HgNaP in P4/nmm, no. 129; PBEsol; cell volume V 131.8 Å³; number of atoms in the cell 6